First-principles data

formula & symmetry & system & theory & remark & result \\
\hline
ScEr3K4O8 & #166 & fluorine atom occupying an oxygen lattice site, site 18h at 0.16 0.84 0.56 & r²SCAN with HSE06 band edges & further charges may be stable; 4f levels left out & ε(1+/0) − Ev 4.76 eV; Ec − ε(1+/0) 0.74 eV \\
Ta2ZrNbGe2 & #107 & - & DFT-LDA & - & DOS near EF (about ±0.2 eV) 0.394 states/eV per atom \\
Cu3RhBa2Sb4 & #115 & - & r2SCAN meta-GGA & - & product of resistivity and electron mean free path along the least favourable axis 80.9 ×10⁻¹⁶ Ω m² \\
Be2Si2C3 & #137 & - & DD-r²SCANH & - & Eg^dir − Eg (DD-r2SCANH) 0.15 eV \\
GaNi2Pt & #119 & - & DFT-LDA & - & volume 12 Å³ per atom \\
Au2Pd8S & #2 & - & r2SCAN meta-GGA & - & product of resistivity and electron mean free path along the least favourable axis 17.6 ×10⁻¹⁶ Ω m² \\
IrY3Se2 & #70 & - & r2SCAN meta-GGA & - & product of resistivity and electron mean free path along the least favourable axis 63.0 ×10⁻¹⁶ Ω m² \\
MnMg2SbO6 & #1 & at 600 K & r²SCAN+U & - & force from third-order IFCs as % of that from second-order IFCs at classical thermal displacements 20; four-phonon scattering as a percentage of all scattering of heat-carrying phonons 8; off-diagonal contribution to lattice thermal conductivity in percent 11 \\